DFT results

At the DFT-r2SCAN level, RuURbO6 in Imma, no. 74 shows a maximum spin moment within an atomic sphere of 1.29 μ_B, an avg. spin splitting (VBM − 1 eV to VBM) of 0.029 eV, a splitting between spin-up and spin-down bands averaged over the bottom 1 eV of empty states of 0.035 eV and an energy difference E_non-AM − EAM between the most stable non-altermagnetic and altermagnetic orders of -0.1 meV per magnetic atom. According to r2SCAN+U, PtCu2Ba2O6 in Cm, no. 8 has a maximum spin moment within an atomic sphere of 0.49 μ_B. At the DFT-r2SCAN level, Pd14CrNb in P4/mmm, no. 123 shows a maximum spin moment within an atomic sphere of 3.29 μ_B. At the DFT-r2SCAN level, Pt5FeV4 in P4/mmm, no. 123 shows a maximum spin moment within an atomic sphere of 3.26 μ_B.